Computed values

1. tetradymite-type Sb2Te2Se: r²SCAN+rVV10 thermal expansion coefficient along the a axis at room temperature 16.0 ppm/°C, linear thermal expansion coefficient α_b at room temperature 16.0 ppm/°C, linear thermal expansion coefficient along the c axis at room temperature 14.6 ppm/°C
2. Cu2InGaSe4 in I-4: r²SCAN thermal expansion coefficient along the a axis at room temperature 10.0 ppm/°C, linear thermal expansion coefficient α_b at room temperature 10.0 ppm/°C, linear thermal expansion coefficient along the c axis at room temperature 8.2 ppm/°C
3. Zn2MnBa2As2O2 in I4/mmm, no. 139: r²SCAN thermal expansion coefficient along the a axis at room temperature 13.9 ppm/°C, linear thermal expansion coefficient α_b at room temperature 13.9 ppm/°C, linear thermal expansion coefficient along the c axis at room temperature 19.8 ppm/°C
4. wurtzite ZnS in P63mc: r²SCAN thermal expansion coefficient along the a axis at room temperature 7.5 ppm/°C, linear thermal expansion coefficient α_b at room temperature 7.5 ppm/°C, linear thermal expansion coefficient along the c axis at room temperature 6.6 ppm/°C [measured: linear thermal expansion coefficient 6.2 10⁻⁶/K (wurtzite 2H, 298 K, average coefficient)]